Computed values

formula	symmetry	system	measured	method	result
B₁₂Ta₃W₂	R-3m, rhombohedral	-	-	r²SCAN, harmonic	vibrational contribution to the entropy at 298 K using the r²SCAN functional 250 J/(mol K); max. phonon frequency at q = 0 (r2SCAN, without NAC) 955 cm⁻¹; frequency of the leading phonon instability in r²SCAN (negative, 0 if no mode is unstable) 0 cm⁻¹; lowest optical phonon frequency ω_opt(Γ) in r2SCAN (< 0 if imaginary) 57 cm⁻¹; r²SCAN mean phonon frequency 484 cm⁻¹; phonon zero-point energy computed with the r2SCAN functional 90.0 meV per atom
H₂NiPbPr	P6₃/mmc, hexagonal	-	-	r²SCAN, harmonic	vibrational contribution to the entropy at 298 K using the r²SCAN functional 132.0 J/(mol K); max. phonon frequency at q = 0 (r2SCAN, without NAC) 1526 cm⁻¹; frequency of the leading phonon instability in r²SCAN (negative, 0 if no mode is unstable) 0 cm⁻¹; lowest optical phonon frequency ω_opt(Γ) in r2SCAN (< 0 if imaginary) 70 cm⁻¹; r²SCAN mean phonon frequency 436 cm⁻¹; phonon zero-point energy computed with the r2SCAN functional 81.1 meV per atom
Ni₃Sn	P6₃/mmc, hexagonal	-	Ni3Sn (β'): standard entropy = 131.4 J/(mol K) (298 K)	r²SCAN, harmonic	vibrational contribution to the entropy at 298 K using the r²SCAN functional 125.2 J/(mol K); max. phonon frequency at q = 0 (r2SCAN, without NAC) 270 cm⁻¹; frequency of the leading phonon instability in r²SCAN (negative, 0 if no mode is unstable) 0 cm⁻¹; lowest optical phonon frequency ω_opt(Γ) in r2SCAN (< 0 if imaginary) 102 cm⁻¹; r²SCAN mean phonon frequency 175 cm⁻¹; phonon zero-point energy computed with the r2SCAN functional 32.5 meV per atom
CaIn7	Fm-3m	-	-	r²SCAN, harmonic	vibrational contribution to the entropy at 298 K using the r²SCAN functional 428.8 J/(mol K); max. phonon frequency at q = 0 (r2SCAN, without NAC) 183 cm⁻¹; frequency of the leading phonon instability in r²SCAN (negative, 0 if no mode is unstable) 0 cm⁻¹; lowest optical phonon frequency ω_opt(Γ) in r2SCAN (< 0 if imaginary) 16 cm⁻¹; r²SCAN mean phonon frequency 77 cm⁻¹; phonon zero-point energy computed with the r2SCAN functional 14.3 meV per atom
Hg2In2S	R-3m	-	-	r²SCAN, harmonic	vibrational contribution to the entropy at 298 K using the r²SCAN functional 260.0 J/(mol K); max. phonon frequency at q = 0 (r2SCAN, without NAC) 140 cm⁻¹; frequency of the leading phonon instability in r²SCAN (negative, 0 if no mode is unstable) 0 cm⁻¹; lowest optical phonon frequency ω_opt(Γ) in r2SCAN (< 0 if imaginary) 47 cm⁻¹; r²SCAN mean phonon frequency 85 cm⁻¹; phonon zero-point energy computed with the r2SCAN functional 15.8 meV per atom
BaCu₄O₄	P4/nbm, tetragonal	-	-	r²SCAN, harmonic	vibrational contribution to the entropy at 298 K using the r²SCAN functional 277.2 J/(mol K); max. phonon frequency at q = 0 (r2SCAN, without NAC) 646 cm⁻¹; frequency of the leading phonon instability in r²SCAN (negative, 0 if no mode is unstable) 0 cm⁻¹; lowest optical phonon frequency ω_opt(Γ) in r2SCAN (< 0 if imaginary) 55 cm⁻¹; r²SCAN mean phonon frequency 260 cm⁻¹; phonon zero-point energy computed with the r2SCAN functional 48.4 meV per atom
Co₂NPV₃	P4/mmm, tetragonal	-	-	r²SCAN, harmonic	vibrational contribution to the entropy at 298 K using the r²SCAN functional 172.9 J/(mol K); max. phonon frequency at q = 0 (r2SCAN, without NAC) 626 cm⁻¹; frequency of the leading phonon instability in r²SCAN (negative, 0 if no mode is unstable) 0 cm⁻¹; lowest optical phonon frequency ω_opt(Γ) in r2SCAN (< 0 if imaginary) 103 cm⁻¹; r²SCAN mean phonon frequency 262 cm⁻¹; phonon zero-point energy computed with the r2SCAN functional 48.8 meV per atom
AsMnNi₅	P4/mmm, tetragonal	-	-	r²SCAN, harmonic	vibrational contribution to the entropy at 298 K using the r²SCAN functional 200.2 J/(mol K); max. phonon frequency at q = 0 (r2SCAN, without NAC) 295 cm⁻¹; frequency of the leading phonon instability in r²SCAN (negative, 0 if no mode is unstable) 0 cm⁻¹; lowest optical phonon frequency ω_opt(Γ) in r2SCAN (< 0 if imaginary) 150 cm⁻¹; r²SCAN mean phonon frequency 198 cm⁻¹; phonon zero-point energy computed with the r2SCAN functional 36.8 meV per atom
CaNi₂O₄	P2₁/m, monoclinic	-	-	harmonic phonons (r²SCAN, with PBEsol+U's Born charges)	vibrational contribution to the entropy at 298 K using the r²SCAN functional 116.2 J/(mol K); C_V(298 K) from r2SCAN harmonic phonons 131.6 J/(mol K); max. phonon frequency at q = 0 (r2SCAN, without NAC) 638 cm⁻¹; frequency of the leading phonon instability in r²SCAN (negative, 0 if no mode is unstable) 0 cm⁻¹; lowest optical phonon frequency ω_opt(Γ) in r2SCAN (< 0 if imaginary) 142 cm⁻¹; r²SCAN mean phonon frequency 374 cm⁻¹
Ta3Zn2N	P4132	-	-	r²SCAN, harmonic	vibrational contribution to the entropy at 298 K using the r²SCAN functional 171.6 J/(mol K); max. phonon frequency at q = 0 (r2SCAN, without NAC) 646 cm⁻¹; frequency of the leading phonon instability in r²SCAN (negative, 0 if no mode is unstable) 0 cm⁻¹; lowest optical phonon frequency ω_opt(Γ) in r2SCAN (< 0 if imaginary) 100 cm⁻¹; r²SCAN mean phonon frequency 231 cm⁻¹; phonon zero-point energy computed with the r2SCAN functional 42.9 meV per atom
PPt₈Sr₂	Amm2, orthorhombic	-	-	r²SCAN, harmonic	vibrational contribution to the entropy at 298 K using the r²SCAN functional 438 J/(mol K); max. phonon frequency at q = 0 (r2SCAN, without NAC) 442 cm⁻¹; frequency of the leading phonon instability in r²SCAN (negative, 0 if no mode is unstable) 0 cm⁻¹; lowest optical phonon frequency ω_opt(Γ) in r2SCAN (< 0 if imaginary) 53 cm⁻¹; r²SCAN mean phonon frequency 136 cm⁻¹; phonon zero-point energy computed with the r2SCAN functional 25.2 meV per atom
AsCdGePSn	P1, triclinic	element: Cd	-	r²SCAN, harmonic	vibrational contribution to the entropy at 298 K using the r²SCAN functional 186.0 J/(mol K); Cd phonon band center from r2SCAN 85 cm⁻¹; mean force constant of Cd (r2SCAN) 67 N/m
CoSc	Pm-3m, cubic	-	-	r²SCAN, harmonic	vibrational contribution to the entropy at 298 K using the r²SCAN functional 57.6 J/(mol K); max. phonon frequency at q = 0 (r2SCAN, without NAC) 229 cm⁻¹; frequency of the leading phonon instability in r²SCAN (negative, 0 if no mode is unstable) 0 cm⁻¹; lowest optical phonon frequency ω_opt(Γ) in r2SCAN (< 0 if imaginary) 221 cm⁻¹; r²SCAN mean phonon frequency 193 cm⁻¹; phonon zero-point energy computed with the r2SCAN functional 35.9 meV per atom
Al₂B₂CoMn₂	Cmmm, orthorhombic	-	-	r²SCAN, harmonic	vibrational contribution to the entropy at 298 K using the r²SCAN functional 121.8 J/(mol K); max. phonon frequency at q = 0 (r2SCAN, without NAC) 838 cm⁻¹; frequency of the leading phonon instability in r²SCAN (negative, 0 if no mode is unstable) 0 cm⁻¹; lowest optical phonon frequency ω_opt(Γ) in r2SCAN (< 0 if imaginary) 157 cm⁻¹; r²SCAN mean phonon frequency 360 cm⁻¹; phonon zero-point energy computed with the r2SCAN functional 67.0 meV per atom
C₂HfTa₂	Immm, orthorhombic	-	-	r²SCAN, harmonic	vibrational contribution to the entropy at 298 K using the r²SCAN functional 115.5 J/(mol K); max. phonon frequency at q = 0 (r2SCAN, without NAC) 648 cm⁻¹; frequency of the leading phonon instability in r²SCAN (negative, 0 if no mode is unstable) 0 cm⁻¹; lowest optical phonon frequency ω_opt(Γ) in r2SCAN (< 0 if imaginary) 118 cm⁻¹; r²SCAN mean phonon frequency 343 cm⁻¹; phonon zero-point energy computed with the r2SCAN functional 63.8 meV per atom
calcite-type gallium borate (GaBO3)	-	-	-	r²SCAN, harmonic	vibrational contribution to the entropy at 298 K using the r²SCAN functional 61.5 J/(mol K); max. phonon frequency at q = 0 (r2SCAN, without NAC) 1251 cm⁻¹; frequency of the leading phonon instability in r²SCAN (negative, 0 if no mode is unstable) 0 cm⁻¹; lowest optical phonon frequency ω_opt(Γ) in r2SCAN (< 0 if imaginary) 223 cm⁻¹; r²SCAN mean phonon frequency 562 cm⁻¹; phonon zero-point energy computed with the r2SCAN functional 104.5 meV per atom
HfPt₄Zn₃	Pmma, orthorhombic	-	-	r²SCAN, harmonic	vibrational contribution to the entropy at 298 K using the r²SCAN functional 320.0 J/(mol K); max. phonon frequency at q = 0 (r2SCAN, without NAC) 217 cm⁻¹; frequency of the leading phonon instability in r²SCAN (negative, 0 if no mode is unstable) 0 cm⁻¹; lowest optical phonon frequency ω_opt(Γ) in r2SCAN (< 0 if imaginary) 29 cm⁻¹; r²SCAN mean phonon frequency 125 cm⁻¹; phonon zero-point energy computed with the r2SCAN functional 23.2 meV per atom
NaNi4H8	C2/m	-	-	r²SCAN, harmonic	vibrational contribution to the entropy at 298 K using the r²SCAN functional 191 J/(mol K); max. phonon frequency at q = 0 (r2SCAN, without NAC) 1304 cm⁻¹; frequency of the leading phonon instability in r²SCAN (negative, 0 if no mode is unstable) 0 cm⁻¹; lowest optical phonon frequency ω_opt(Γ) in r2SCAN (< 0 if imaginary) 25 cm⁻¹; r²SCAN mean phonon frequency 740 cm⁻¹; phonon zero-point energy computed with the r2SCAN functional 137.6 meV per atom
CuNi₄S₈	F-43m, cubic	-	-	r²SCAN, harmonic	vibrational contribution to the entropy at 298 K using the r²SCAN functional 309 J/(mol K); max. phonon frequency at q = 0 (r2SCAN, without NAC) 405 cm⁻¹; frequency of the leading phonon instability in r²SCAN (negative, 0 if no mode is unstable) 0 cm⁻¹; lowest optical phonon frequency ω_opt(Γ) in r2SCAN (< 0 if imaginary) 129 cm⁻¹; r²SCAN mean phonon frequency 253 cm⁻¹; phonon zero-point energy computed with the r2SCAN functional 47.1 meV per atom
Ho₆O₁₂W	R-3, rhombohedral	-	-	r²SCAN, harmonic	vibrational contribution to the entropy at 298 K using the r²SCAN functional 414 J/(mol K); max. phonon frequency at q = 0 (r2SCAN, without NAC) 801 cm⁻¹; frequency of the leading phonon instability in r²SCAN (negative, 0 if no mode is unstable) 0 cm⁻¹; lowest optical phonon frequency ω_opt(Γ) in r2SCAN (< 0 if imaginary) 86 cm⁻¹; r²SCAN mean phonon frequency 329 cm⁻¹; phonon zero-point energy computed with the r2SCAN functional 61.1 meV per atom
Li₃Ni₇O₁₁Ti	P1, triclinic	-	-	harmonic phonons (r²SCAN, with PBEsol+U's Born charges)	vibrational contribution to the entropy at 298 K using the r²SCAN functional 385 J/(mol K); C_V(298 K) from r2SCAN harmonic phonons 431 J/(mol K); max. phonon frequency at q = 0 (r2SCAN, without NAC) 624 cm⁻¹; lowest optical phonon frequency ω_opt(Γ) in r2SCAN (< 0 if imaginary) 149 cm⁻¹; r²SCAN mean phonon frequency 343 cm⁻¹; phonon zero-point energy computed with the r2SCAN functional 63.8 meV per atom
Sr2CaSbO6	P21/c	-	-	r²SCAN, harmonic	vibrational contribution to the entropy at 298 K using the r²SCAN functional 244 J/(mol K); max. phonon frequency at q = 0 (r2SCAN, without NAC) 690 cm⁻¹; frequency of the leading phonon instability in r²SCAN (negative, 0 if no mode is unstable) 0 cm⁻¹; lowest optical phonon frequency ω_opt(Γ) in r2SCAN (< 0 if imaginary) 82 cm⁻¹; r²SCAN mean phonon frequency 286 cm⁻¹; phonon zero-point energy computed with the r2SCAN functional 53.3 meV per atom
Ge₂Ir₄Sr	P4₂/mnm, tetragonal	-	-	r²SCAN, harmonic	vibrational contribution to the entropy at 298 K using the r²SCAN functional 244.3 J/(mol K); max. phonon frequency at q = 0 (r2SCAN, without NAC) 240 cm⁻¹; frequency of the leading phonon instability in r²SCAN (negative, 0 if no mode is unstable) 0 cm⁻¹; lowest optical phonon frequency ω_opt(Γ) in r2SCAN (< 0 if imaginary) 65 cm⁻¹; r²SCAN mean phonon frequency 153 cm⁻¹; phonon zero-point energy computed with the r2SCAN functional 28.4 meV per atom